| Crystal | Space group | Method | Remark | Result |
|---|---|---|---|---|
| SnGeO | P21/m | r²SCAN+rVV10 | - | total magnetic moment 0.00 μB/formula unit |
| tetragonal Hf4ZnIn10Al | P4mm | r²SCAN+rVV10 | - | magnetic moment per formula unit 0.00 μB |
| tetragonal MnPt | P4/mmm | LDA | - | magnetic moment per formula unit 0.00 μB |
| ZrW3C4 | P63/mmc | PBE | - | magnetic moment per formula unit 0.00 μB |
| rhombohedral IrCo | R-3m | LDA | not the ground state | net magnetic moment 1.37 μB/formula unit |
| CrSeTe | P3m1 | LDA | - | total spin moment per formula unit 2.34 μB |
| MgCdMn2Te4 | R3m | HSE06 | not the ground state | net magnetic moment 10.0 μB/formula unit |
| tetragonal Fe4Ir | I4/m | r²SCAN+rVV10 | - | net magnetic moment 11.96 μB per formula unit |
| hexagonal Zr5NiBi3 | P6_3/mcm | r²SCAN+rVV10 | - | net magnetic moment 0.00 μB/formula unit |
| SbTeI | Pnma | r²SCAN+rVV10 | - | net moment per formula unit 0.00 μB |
| orthorhombic La2Pt8As | Amm2 | r2SCAN | - | magnetic moment 0.00 μB/formula unit |
| rhombohedral DyAl3Ge3 | R3 | r2SCAN | 4f moments left out | magnetic moment per formula unit 0.00 μB |
| NiAl3 | Pnma | r2SCAN | - | net magnetisation per formula unit 0.00 Bohr magnetons |
| Te6O11Cl2 | P21 | r2SCAN | - | total magnetic moment 0.00 μB per formula unit |
| monoclinic Hg3Cd8MoTe8Se4 | Cm | r²SCAN+rVV10 | the magnetic order is undecided | magnetic moment 3.99 μB per formula unit |
| NbOBrCl | C2/c | r2SCAN | - | magnetic moment per formula unit 0.00 μB |